DFT results

With LDA, we obtain for half-Heusler ScNiSb [F-43m] (-2.4% uniaxial strain along [001]) an elastic strain energy of 6.907 meV/atom and a longitudinal stress in uniaxial tension (+) or compression (−) of -5.313 GPa.

With r²SCAN, we obtain for PbCl2-type ZrSb2 an α_sol (flat surface) of 47 %, a Q_LSP (−ε′/ε″) at 633 nm of 0.00, an optical reflectance for 633 nm light of 51 %, a T_vis (daylight, 10 nm thick film) of 17 %, a reflectance contrast between polarisations at 633 nm of 7 points and a median-to-maximum ratio of the plasma frequencies along the three principal axes of 0.91.

Calculations on Sc3Ru3PS2 [P-62m] with GGA-PBE yield a ρ of 6.61 g cm⁻³, a signed distance to the hull of all other phases (positive above) of 155 meV/atom, a cohesive energy (E_coh) of 5.78 eV per atom and a DOS(EF) of 0.73 per eV per atom.

Calculations on ordered Ba0.5Sr0.5O2 [C2/m] (2:2 superlattice) with GGA-PBEsol yield a directional harmonic mean hole mass ⟨1/mh*⟩⁻¹ of 1.855 m_e.